{"formula": "monoclinic Br2 Cd1 I2 Pb1", "sg": "C2/m, monoclinic", "xc": "HSE06+D3", "unit cell volume (Z = 2) [Å³]": 446.1, "volume per atom [Å³]": 37.18}
{"formula": "triclinic Ba5 Bi1 F21 Mo4 O8", "sg": "P1, triclinic", "xc": "r²SCAN", "volume of the conventional unit cell (39 atoms) [Å³]": 587.7, "volume per atom [Å³]": 15.07}
{"formula": "trigonal Al1 B5 N5 P1", "sg": "P3m1, trigonal", "xc": "rev-vdW-DF2", "cell volume (12 atoms) [Å³]": 110.5}
{"formula": "monoclinic Cd1 Mg11 O24 Zn12", "sg": "Pm, monoclinic", "xc": "r2SCAN+rVV10", "cell volume [Å³]": 569.8, "number of formula units Z": 1}
{"formula": "Hf2TiIrO8", "sg": "C2/m", "xc": "r²SCAN", "cell volume [Å³]": 278.3, "number of formula units Z": 2, "volume per atom [Å³]": 11.60}
{"formula": "Ru2RhPt", "sg": "P4mm", "xc": "r²SCAN", "unit-cell volume [Å³]": 55.96, "number of formula units Z": 1}
{"formula": "orthorhombic Al2 As1 In2 P1 Sb2", "sg": "Pmm2, orthorhombic", "xc": "GGA-PBEsol", "volume of the unit cell [Å³]": 221.9, "number of formula units Z": 1}
{"formula": "cubic ordered NpAs₀.₂₅P₀.₇₅", "sg": "Im-3m, cubic", "xc": "GGA-PBEsol", "conventional cell volume (16 atoms) [Å³]": 301.9}
{"formula": "orthorhombic Hf1 O8 Si3", "sg": "Pmmm, orthorhombic", "xc": "MACE-MPA-0 (machine-learned potential)", "cell volume V (12 atoms) [Å³]": 110.6, "volume per atom [Å³]": 9.219}
{"formula": "hexagonal Cu1 Ge1 Hf1", "sg": "P6₃/mmc, hexagonal", "xc": "r²SCAN", "volume of the unit cell (Z = 2) [Å³]": 95.22}
{"formula": "TiRu2RhAl2", "sg": "P2/m", "xc": "GGA-PBEsol", "cell volume [Å³]": 80.97, "number of formula units Z": 1}
{"formula": "cubic Fe1 Ni1 Ta1 Ti1", "sg": "F-43m, cubic", "xc": "LDA", "conventional cell volume (16 atoms) [Å³]": 208.3}
{"formula": "orthorhombic O8 Si1 Sn3", "sg": "Immm, orthorhombic", "xc": "GGA-PBEsol", "cell volume [Å³]": 265.9, "number of formula units Z": 2}
{"formula": "zinc-blende SnS", "xc": "rVV10", "conventional cell volume (8 atoms) [Å³]": 277.4}
{"formula": "trigonal Al3 Mn4 V2", "sg": "P-3m1, trigonal", "xc": "r²SCAN", "unit cell volume (Z = 1) [Å³]": 125.5, "volume per atom [Å³]": 13.95}
{"formula": "Ta6C3O", "sg": "R-3m", "xc": "r2SCAN+rVV10", "cell volume V (hexagonal axes) [Å³]": 795.0, "number of formula units Z": 6, "volume per atom [Å³]": 13.25}
{"formula": "Ba2Au2SbAs", "sg": "P-6m2", "xc": "r2SCAN+rVV10", "unit cell volume [Å³]": 173.2, "number of formula units Z": 1}
{"formula": "orthorhombic ordered Nb₀.₅Ta₀.₅W₀.₅Mo₀.₅", "sg": "Pmmm, orthorhombic", "xc": "HSEsol", "conventional cell volume [Å³]": 65.08, "number of atoms in the cell": 4, "volume per atom [Å³]": 16.27}
{"formula": "monoclinic P2 Pm1 S7 Tl2", "sg": "C2/m, monoclinic", "xc": "r2SCAN+rVV10", "unit cell volume [Å³]": 1197, "number of atoms in the cell": 48}
{"formula": "monoclinic ordered GeS₀.₅Te₀.₅", "sg": "P2₁/m, monoclinic", "xc": "rVV10", "unit cell volume (8 atoms) [Å³]": 208.3}
{"formula": "monoclinic F5 Y1 Zn1", "sg": "C2/c, monoclinic", "xc": "PBE0", "cell volume [Å³]": 410.5, "number of formula units Z": 4}
{"formula": "orthorhombic Br1 Cs2 Cu1 I3", "sg": "Immm, orthorhombic", "xc": "r2SCAN+rVV10", "volume of the unit cell [Å³]": 556.2, "number of formula units Z": 2}
{"formula": "orthorhombic Lu1 O4 Ta1", "sg": "Imm2, orthorhombic", "xc": "MACE-MPA-0+D3(BJ) (machine-learned potential)", "cell volume V (48 atoms) [Å³]": 618.2}
{"formula": "CuAu-ordered CuGaS₂", "xc": "r²SCAN", "cell volume (Z = 1) [Å³]": 74.24, "volume per atom [Å³]": 18.56}
{"formula": "trigonal Cd2 Se1 Te1", "sg": "P3m1, trigonal", "xc": "GGA-PBEsol", "volume of the unit cell [Å³]": 123.5, "number of formula units Z": 1, "volume per atom [Å³]": 30.88}
{"formula": "Cs2PbZn2Se4", "sg": "C2/m", "xc": "MACE-MPA-0+D3(BJ) (machine-learned potential)", "cell volume [Å³]": 546.7, "number of atoms in the cell": 18}
{"formula": "tetragonal Ag2 Br4 Fe1", "sg": "I-42m, tetragonal", "xc": "r2SCAN+U+rVV10", "cell volume V (Z = 2) [Å³]": 412.0, "volume per atom [Å³]": 29.43}
{"formula": "tetragonal Ni1 Rh1 Sb1", "sg": "P4/nmm, tetragonal", "xc": "vdW-DF2", "unit-cell volume [Å³]": 103.5, "number of formula units Z": 2}
{"formula": "rhombohedral Au1 Cs2 F1", "sg": "R-3m, rhombohedral", "xc": "SCAN", "conventional cell volume (hexagonal axes) [Å³]": 421.3, "number of formula units Z": 3}
{"formula": "rhombohedral Ga", "sg": "R-3m, rhombohedral", "xc": "r²SCAN", "volume of the conventional unit cell (hexagonal axes, 3 atoms) [Å³]": 55.50}
{"formula": "zinc-blende BAs", "xc": "PBE+D2", "cell volume V [Å³]": 108.8, "number of formula units Z": 4, "volume per atom [Å³]": 13.60}
{"formula": "tetragonal Cs2 Na2 Se1 Te1", "sg": "P4mm, tetragonal", "xc": "PET-OMat-S (machine-learned potential)", "unit-cell volume [Å³]": 229.0, "number of formula units Z": 1}